First-principles data

Compound	Symmetry	Functional	Result
Sc2Ni3Al9	C2/c, No. 15	r²SCAN	number of electrons in occupied 3d states per Sc atom 2.1; occupied Sc 3d band centre relative to E_F -2.39 eV; number of electrons in occupied 3d states per Ni atom 8.9; occupied Ni 3d band centre relative to E_F -3.08 eV; number of electrons in occupied 3p states per Al atom 2.3; occupied Al 3p band centre relative to E_F -4.34 eV
CuCr2O5	C2/c, No. 15	r²SCAN+U	number of electrons in occupied 3d states per Cu atom 9.2; mean energy of the filled copper 3d states measured from the valence band edge -3.62 eV; number of electrons in occupied 3d states per Cr atom 3.9; mean energy of the filled chromium 3d states measured from the valence band edge -3.37 eV; number of electrons in occupied 2p states per O atom 4.9; mean energy of the filled oxygen 2p states measured from the valence band edge -3.72 eV
Ag3MoBr6Cl2	C2/m, No. 12	r²SCAN+U+rVV10	number of electrons in occupied 4d states per Ag atom 9.7; occupied Ag 4d band centre relative to E_F -3.01 eV; number of electrons in occupied 4d states per Mo atom 4.6; occupied Mo 4d band centre relative to E_F -3.01 eV; number of electrons in occupied 4p states per Br atom 5.4; occupied Br 4p band centre relative to E_F -2.45 eV
ZnGa3Al4	Imm2, No. 44	r²SCAN	number of electrons in occupied 3p states per Al atom 2.0; occupied Al 3p band centre relative to E_F -4.41 eV
VMoO5	Cm, No. 8	r²SCAN+U	number of electrons in occupied 3d states per V atom 3.0; mean energy of the filled vanadium 3d states measured from the valence band edge -3.50 eV; number of electrons in occupied 4d states per Mo atom 3.3; mean energy of the filled molybdenum 4d states measured from the valence band edge -5.84 eV; number of electrons in occupied 2p states per O atom 4.7; mean energy of the filled oxygen 2p states measured from the valence band edge -4.05 eV
NiSbF	Pmmn, No. 59	r²SCAN	number of electrons in occupied 2p states per F atom 5.6; occupied F 2p band centre relative to E_F -4.98 eV
BaGeP	P2_1/m, No. 11	r²SCAN+rVV10	number of electrons in occupied 5p states per Ba atom 6.0; occupied Ba 5p band centre relative to E_F -13.15 eV; number of electrons in occupied 4s states per Ge atom 1.5; occupied Ge 4s band centre relative to E_F -8.65 eV; number of electrons in occupied 4p states per Ge atom 2.8; number of electrons in occupied 3p states per P atom 4.3
Ce8MnS17	C2/m	r²SCAN	number of electrons in occupied 5d states per Ce atom 2.0; number of electrons in occupied 4f states per Ce atom 1.0; occupied Ce 4f band centre relative to E_F -1.48 eV; number of electrons in occupied 3d states per Mn atom 5.2; occupied Mn 3d band centre relative to E_F -3.53 eV; number of electrons in occupied 3p states per S atom 4.5
Pr4N2Te3	Pnma, No. 62	r²SCAN+rVV10	number of electrons in occupied 5p states per Te atom 4.6; mean energy of the filled tellurium 5p states measured from the valence band edge -2.39 eV
C10H28N32O8	P-1	r²SCAN+rVV10	number of electrons in occupied 2p states per N atom 3.3; mean energy of the filled nitrogen 2p states measured from the valence band edge -5.57 eV
Y4IrAu3	P4/mmm, No. 123	r²SCAN	number of electrons in occupied 4d states per Y atom 2.1; occupied Y 4d band centre relative to E_F -2.69 eV; number of electrons in occupied 5d states per Ir atom 8.1; occupied Ir 5d band centre relative to E_F -2.46 eV; number of electrons in occupied 5d states per Au atom 9.6; occupied Au 5d band centre relative to E_F -5.11 eV
Tl4Ta2Se11	P-1, No. 2	r²SCAN+rVV10	number of electrons in occupied 6s states per Tl atom 1.9; mean energy of the filled thallium 6s states measured from the valence band edge -4.46 eV; number of electrons in occupied 6p states per Tl atom 1.0; number of electrons in occupied 5d states per Ta atom 3.7; number of electrons in occupied 4p states per Se atom 4.3; mean energy of the filled selenium 4p states measured from the valence band edge -2.76 eV
Pt3AgAu2	P-3m1, No. 164	r²SCAN	number of electrons in occupied 5d states per Pt atom 9.1; occupied Pt 5d band centre relative to E_F -2.77 eV; number of electrons in occupied 4d states per Ag atom 9.8; occupied Ag 4d band centre relative to E_F -4.43 eV; number of electrons in occupied 5d states per Au atom 9.7; occupied Au 5d band centre relative to E_F -4.23 eV
TiTaSe	P4/nmm, No. 129	r²SCAN+rVV10	number of electrons in occupied 3d states per Ti atom 2.9; occupied Ti 3d band centre relative to E_F -2.00 eV; number of electrons in occupied 5d states per Ta atom 4.0; occupied Ta 5d band centre relative to E_F -1.71 eV; number of electrons in occupied 4p states per Se atom 4.5; occupied Se 4p band centre relative to E_F -4.25 eV
Ni14RhZn	Amm2, No. 38	r²SCAN	number of electrons in occupied 3d states per Ni atom 8.8; occupied Ni 3d band centre relative to E_F -2.26 eV; number of electrons in occupied 4d states per Rh atom 8.5; occupied Rh 4d band centre relative to E_F -3.12 eV; number of electrons in occupied 3d states per Zn atom 10; occupied Zn 3d band centre relative to E_F -7.45 eV
C9H7AgN2	P2_1, No. 4	r²SCAN+rVV10	number of electrons in occupied 4d states per Ag atom 9.8; mean energy of the filled silver 4d states measured from the valence band edge -2.40 eV; number of electrons in occupied 2p states per C atom 2.8; mean energy of the filled carbon 2p states measured from the valence band edge -5.10 eV; number of electrons in occupied 2p states per N atom 3.7; mean energy of the filled nitrogen 2p states measured from the valence band edge -4.60 eV
C22H16F6N4O8S2U	P-1, No. 2	r²SCAN+rVV10	number of electrons in occupied 2p states per N atom 3.5; mean energy of the filled nitrogen 2p states measured from the valence band edge -4.05 eV; number of electrons in occupied 1s states per H atom 0.7; mean energy of the filled hydrogen 1s states measured from the valence band edge -5.73 eV; number of electrons in occupied 6d states per U atom 1.8; mean energy of the filled uranium 6d states measured from the valence band edge -3.67 eV
TlBaSrYCu2O7	Pm	r²SCAN+U	number of electrons in occupied 4d states per Y atom 1.2; mean energy of the filled yttrium 4d states measured from the valence band edge -3.41 eV; number of electrons in occupied 3d states per Cu atom 9.2; mean energy of the filled copper 3d states measured from the valence band edge -3.87 eV; number of electrons in occupied 2p states per O atom 5.1; mean energy of the filled oxygen 2p states measured from the valence band edge -2.38 eV
Pa2OBr8	Immm, No. 71	r²SCAN+rVV10	number of electrons in occupied 4p states per Br atom 5.1; mean energy of the filled bromine 4p states measured from the valence band edge -1.27 eV
CH7F5N6O2S	P-1	r²SCAN+rVV10	number of electrons in occupied 2p states per N atom 3.5; mean energy of the filled nitrogen 2p states measured from the valence band edge -4.70 eV; number of electrons in occupied 3p states per S atom 1.3; mean energy of the filled sulfur 3p states measured from the valence band edge -10.14 eV; number of electrons in occupied 2p states per F atom 5.3; mean energy of the filled fluorine 2p states measured from the valence band edge -5.50 eV
Ag2AlAsSe4	I-4, No. 82	r²SCAN+rVV10	number of electrons in occupied 4d states per Ag atom 9.8; mean energy of the filled silver 4d states measured from the valence band edge -3.67 eV; number of electrons in occupied 3p states per Al atom 1.7; number of electrons in occupied 4s states per As atom 2.0; mean energy of the filled arsenic 4s states measured from the valence band edge -10.65 eV; number of electrons in occupied 4p states per As atom 2.6
UIr2Si2	I4/mmm	r²SCAN	number of electrons in occupied 3p states per Si atom 2.7; occupied Si 3p band centre relative to E_F -4.74 eV
Ba5SrLa2Fe4O15	Cc, No. 9	r²SCAN+U	number of electrons in occupied 3d states per Fe atom 5.8; mean energy of the filled iron 3d states measured from the valence band edge -4.92 eV; number of electrons in occupied 2p states per O atom 5.2; mean energy of the filled oxygen 2p states measured from the valence band edge -1.94 eV
NiPt9In2	P4/mmm, No. 123	r²SCAN	number of electrons in occupied 5p states per In atom 2.1; occupied In 5p band centre relative to E_F -4.80 eV
Ti3FeAl3Ge2	P-62m, No. 189	r²SCAN	number of electrons in occupied 3d states per Ti atom 3.0; occupied Ti 3d band centre relative to E_F -2.04 eV; number of electrons in occupied 3d states per Fe atom 7.1; occupied Fe 3d band centre relative to E_F -2.10 eV; number of electrons in occupied 3p states per Al atom 2.3; occupied Al 3p band centre relative to E_F -4.27 eV
TaNb14Al	P4/mmm, No. 123	r²SCAN	number of electrons in occupied 5d states per Ta atom 3.9; occupied Ta 5d band centre relative to E_F -1.75 eV; number of electrons in occupied 4d states per Nb atom 4.2; occupied Nb 4d band centre relative to E_F -1.73 eV; number of electrons in occupied 3p states per Al atom 2.3; occupied Al 3p band centre relative to E_F -2.55 eV
Cu3Ga	Imm2, No. 44	r²SCAN	number of electrons in occupied 3d states per Cu atom 9.8; occupied Cu 3d band centre relative to E_F -3.32 eV; number of electrons in occupied 4s states per Ga atom 1.2; occupied Ga 4s band centre relative to E_F -7.34 eV; number of electrons in occupied 4p states per Ga atom 2.8; occupied Ga 4p band centre relative to E_F -4.30 eV
LaIn2Sn2	Cmcm, No. 63	r²SCAN	number of electrons in occupied 5d states per La atom 2.4; occupied La 5d band centre relative to E_F -2.43 eV; number of electrons in occupied 4f states per La atom 0.2; occupied La 4f band centre relative to E_F -1.18 eV; number of electrons in occupied 5s states per In atom 1.2; occupied In 5s band centre relative to E_F -5.02 eV
LaCuAgSi2	I-4m2, No. 119	r²SCAN	number of electrons in occupied 4d states per Ag atom 9.7; occupied Ag 4d band centre relative to E_F -5.80 eV; number of electrons in occupied 3p states per Si atom 3.1; occupied Si 3p band centre relative to E_F -3.19 eV
NpPtPH	P3m1, No. 156	r²SCAN	number of electrons in occupied 6d states per Np atom 2.3; number of electrons in occupied 5f states per Np atom 4.2; occupied Np 5f band centre relative to E_F -0.74 eV; number of electrons in occupied 5d states per Pt atom 8.8; occupied Pt 5d band centre relative to E_F -4.31 eV; number of electrons in occupied 3p states per P atom 3.6
RhCuSn4	I4_1/amd, No. 141	r²SCAN	number of electrons in occupied 4d states per Rh atom 8.5; occupied Rh 4d band centre relative to E_F -2.77 eV; number of electrons in occupied 3d states per Cu atom 9.7; occupied Cu 3d band centre relative to E_F -3.78 eV; number of electrons in occupied 5s states per Sn atom 1.5; occupied Sn 5s band centre relative to E_F -7.56 eV
Zr3Ti2In3	P6_3/mcm, No. 193	r²SCAN	number of electrons in occupied 5p states per In atom 2.6; occupied In 5p band centre relative to E_F -1.96 eV